First-principles data

Q: What does HSE06 (on a learned potential's structures, which DFT didn't relax again where its forces were small, with any size correction from that potential's own relaxations, and in HSE06's lattice) give for double perovskite LiLa2SbO6 (ion: Li, by: interstitial, directions: 1)?
A: The lowest barrier to long-range interstitial Li migration with the HSE06 hybrid functional is 1.07 eV.